Crystal; Symmetry; Functional; Single-crystal elastic constant C13 [GPa]; Single-crystal elastic constant C33 [GPa]; Single-crystal elastic constant C44 [GPa]; Poisson's ratio (Voigt–Reuss–Hill average); Polycrystalline longitudinal elastic wave velocity vl [km/s]; Transverse sound velocity vt of the polycrystalline aggregate [km/s]
FrScSe₂; R-3m; HISS; 24.04; 95.10; 26.19; 0.246; 3.659; 2.123
Li₂InGaSe₄; I-4; PBEsol; 31.65; 50.75; 22.69; 0.316; 3.570; 1.852